Computed values

HfNbIr6 (space group Fm-3m) by PBEsol+DMFT → Sommerfeld coefficient γ 10.176 mJ/(mol K²)